## Cs2KScBr6 in Fm-3m
r²SCAN+rVV10 results
conventional cell volume: 1470 Å³
number of atoms in the cell: 40
volume per atom: 36.76 Å³

## In5As4Sb in R3m
MACE-MPA-0+D3(BJ) (machine-learned potential) results
conventional cell volume (hexagonal axes): 897.3 Å³
number of formula units Z: 3

## Cu2IBr in P4/nmm
r²SCAN+rVV10 results
conventional cell volume: 189.5 Å³
number of formula units Z: 2

## HfZr3Fe6Al2 in Cm
r²SCAN results
conventional cell volume (24 atoms): 372.5 Å³

## TiTe5 in Cmcm
r²SCAN+D3(BJ) results
conventional cell volume: 763.1 Å³
number of atoms in the cell: 24

## PtNiGeSi in Pmn21
GGA-PBEsol results
conventional cell volume (8 atoms): 112.7 Å³

## MnTe2 in Pa-3
PET-OMat-S (machine-learned potential) results
conventional cell volume (12 atoms): 257.5 Å³

## C6H8CuIN2 in P21/c
r²SCAN+rVV10 results
conventional cell volume (Z = 4): 802.8 Å³

## MnPdTe6 in R-3
r²SCAN+rVV10 results
conventional cell volume (hexagonal axes, 24 atoms): 616.3 Å³
volume per atom: 25.68 Å³

## Ag2In2SeSTe2 in P1
MS-PBEl results
conventional cell volume: 241.8 Å³
number of formula units Z: 1

## Ga2O3 in C2/m
GGA-PBEsol results
conventional cell volume: 331.3 Å³
number of atoms in the cell: 30

## Sr2Ca2Zn2BiAs3 in Cm
r²SCAN results
conventional cell volume: 531.1 Å³
number of atoms in the cell: 20